Calculated properties

With r2SCAN+rVV10, we obtain for La4PtSe3 (Cmmm) a MFP below which phonons contribute 50% of κ_lat at 300 K (r²SCAN, BTE) of 35.5 nm and a relative weight of four-phonon processes in the scattering of heat-conducting phonons at 300 K (r2SCAN Boltzmann transport) of 8.4 %.